According to r2SCAN+rVV10, CsAgCu$_2$Cl$_4$ (space group I222, No. 23) has a Cl NQCC (absolute value) of 15.7 MHz and a highest Cl NQR frequency of 8.97 MHz. At the r2SCAN level, Mo$_2$Co$_3$Si Laves phase shows a Co NQCC (absolute value) of 39.4 MHz, a highest Co NQR frequency of 8.43 MHz, an EFG tensor eigenvalue V$_{zz}$ for Si of -2.62 ×10²¹ V/m² and an asymmetry parameter of the electric field gradient at Si of 0.16. At the r2SCAN+rVV10 level, ordered Ba$_{0.25}$Ca$_{0.75}$Br$_2$ (space group R$\bar{3}$m, No. 166) shows a Ca NQCC (absolute value) of 1.63 MHz and a highest Ca NQR frequency of 0.345 MHz. At the r2SCAN level, NiAs-type chromium antimonide shows a Sb NQCC (absolute value) of 92.8 MHz and a highest Sb NQR frequency of 27.8 MHz. According to r2SCAN, Mg$_6$In$_2$Ga (space group P$\bar{6}$2m, No. 189) has a Ga NQCC (absolute value) of 26.5 MHz and a highest Ga NQR frequency of 13.3 MHz. At the r2SCAN+rVV10 level, C$_{13}$H$_{21}$BrN$_2$O (space group P$\bar{1}$, No. 2) shows a Br NQCC (absolute value) of 21.9 MHz and a highest Br NQR frequency of 12.4 MHz. At the r2SCAN level, TiRuIr$_6$ (space group P4/mmm, No. 123) shows a Ru NQCC (absolute value) of 34.0 MHz and a highest Ru NQR frequency of 10.2 MHz. According to r2SCAN, CsLa(SeO$_4$)$_2$ (space group P$\bar{3}$, No. 147) has a La NQCC (absolute value) of 39.2 MHz, a highest La NQR frequency of 8.41 MHz, an EFG tensor eigenvalue V$_{zz}$ for Se of -6.05 ×10²¹ V/m² and an asymmetry parameter of the electric field gradient at Se of 0.00. According to r2SCAN, MgZrCu3 (space group Cmcm) has a Zr NQCC (absolute value) of 24.8 MHz and a highest Zr NQR frequency of 7.43 MHz. At the r2SCAN level, BiScTeO$_6$ (space group P$\bar{3}$1c, No. 163) shows a Sc NQCC (absolute value) of 16.8 MHz, a highest Sc NQR frequency of 3.60 MHz, an EFG tensor eigenvalue V$_{zz}$ for Te of 2.20 ×10²¹ V/m², an asymmetry parameter of the electric field gradient at Te of 0.00, an EFG tensor eigenvalue V$_{zz}$ for O of 10.8 ×10²¹ V/m² and an asymmetry parameter of the electric field gradient at O of 0.44. According to r2SCAN+rVV10, Cs$_2$SrCaAs$_2$ (space group P$\bar{4}$m2, No. 115) has a Sr NQCC (absolute value) of 34.4 MHz, a highest Sr NQR frequency of 5.73 MHz, an EFG tensor eigenvalue V$_{zz}$ for Ca of 2.13 ×10²¹ V/m², an asymmetry parameter of the electric field gradient at Ca of 0.00, a Ca NQCC (absolute value) of 2.10 MHz and a highest Ca NQR frequency of 0.450 MHz. According to r2SCAN+rVV10, RbEuS$_2$ (space group R$\bar{3}$m, No. 166) has a S NQCC (absolute value) of 2.57 MHz and a highest S NQR frequency of 1.29 MHz. At the r2SCAN+U level, SrMoAsO$_6$ (space group P312, No. 149) shows a Mo NQCC (absolute value) of 6.87 MHz, a highest Mo NQR frequency of 2.06 MHz, an EFG tensor eigenvalue V$_{zz}$ for As of 0.30 ×10²¹ V/m², an asymmetry parameter of the electric field gradient at As of 0.48, an As NQCC (absolute value) of 2.22 MHz and a highest As NQR frequency of 1.15 MHz. According to r2SCAN+rVV10, NiThI (space group C2/m, No. 12) has a Th NQCC (absolute value) of 1213 MHz, a highest Th NQR frequency of 338 MHz, an EFG tensor eigenvalue V$_{zz}$ for I of 4.87 ×10²¹ V/m², an asymmetry parameter of the electric field gradient at I of 0.59, an I NQCC (absolute value) of 81.0 MHz and a highest I NQR frequency of 22.9 MHz. At the r2SCAN level, Ru$_2$GaGe (space group P4/mmm, No. 123) shows a Ga NQCC (absolute value) of 3.96 MHz, a highest Ga NQR frequency of 1.98 MHz, an EFG tensor eigenvalue V$_{zz}$ for Ge of -0.90 ×10²¹ V/m², an asymmetry parameter of the electric field gradient at Ge of 0.00, a Ge NQCC (absolute value) of 4.28 MHz and a highest Ge NQR frequency of 0.713 MHz. At the r2SCAN+U level, CuGaCrO4 (space group C2221) shows a Cr NQCC (absolute value) of 9.77 MHz and a highest Cr NQR frequency of 4.96 MHz. At the r2SCAN level, Ag$_2$ZnInS$_4$ (space group I$\bar{4}$, No. 82) shows an In NQCC (absolute value) of 7.58 MHz, a highest In NQR frequency of 1.26 MHz, an EFG tensor eigenvalue V$_{zz}$ for S of 4.57 ×10²¹ V/m², an asymmetry parameter of the electric field gradient at S of 0.24, a S NQCC (absolute value) of 7.66 MHz and a highest S NQR frequency of 3.87 MHz. At the r2SCAN level, CaNiAs (space group P$\bar{6}$m2, No. 187) shows a Ni NQCC (absolute value) of 7.30 MHz, a highest Ni NQR frequency of 3.65 MHz, an EFG tensor eigenvalue V$_{zz}$ for As of 1.50 ×10²¹ V/m², an asymmetry parameter of the electric field gradient at As of 0.00, an As NQCC (absolute value) of 11.2 MHz and a highest As NQR frequency of 5.62 MHz. According to r2SCAN+rVV10, KCaSbI6 (space group P312) has a Ca NQCC (absolute value) of 0.141 MHz, a highest Ca NQR frequency of 0.030 MHz, an EFG tensor eigenvalue V$_{zz}$ for Sb of -0.23 ×10²¹ V/m², an asymmetry parameter of the electric field gradient at Sb of 0.00, a Sb NQCC (absolute value) of 3.03 MHz and a highest Sb NQR frequency of 0.908 MHz. At the r2SCAN level, Nb$_2$MnRu (space group P4/mmm, No. 123) shows a Mn NQCC (absolute value) of 5.02 MHz, a highest Mn NQR frequency of 1.51 MHz, an EFG tensor eigenvalue V$_{zz}$ for Ru of 0.34 ×10²¹ V/m², an asymmetry parameter of the electric field gradient at Ru of 0.00, a Ru NQCC (absolute value) of 3.80 MHz and a highest Ru NQR frequency of 1.14 MHz. According to r2SCAN, CoNb$_3$S$_6$ (space group P6$_3$22, No. 182) has a S NQCC (absolute value) of 5.61 MHz and a highest S NQR frequency of 2.90 MHz. At the r2SCAN+rVV10 level, CsPrS2 (space group P63/mmc) shows a S NQCC (absolute value) of 0.065 MHz and a highest S NQR frequency of 0.033 MHz. According to r2SCAN+rVV10, CsPdHBr6 (space group P-1) has a H NQCC (absolute value) of 0.032 MHz and a highest H NQR frequency of 0.026 MHz. At the r2SCAN level, BaZnGa (space group C2/m) shows a Zn NQCC (absolute value) of 14.3 MHz, a highest Zn NQR frequency of 4.12 MHz, an EFG tensor eigenvalue V$_{zz}$ for Ga of 2.70 ×10²¹ V/m², an asymmetry parameter of the electric field gradient at Ga of 0.54, a Ga NQCC (absolute value) of 11.2 MHz and a highest Ga NQR frequency of 5.85 MHz.